{"formula": "orthorhombic NiLa₃", "sg": "Pnma, orthorhombic", "xc": "r2SCAN", "field gradient Vzz (Ni) [×10²¹ V/m²]": 6.47, "field gradient's asymmetry (Ni)": 0.11, "quadrupole coupling size (Ni) [MHz]": 25.3, "highest NQR line (Ni) [MHz]": 12.7}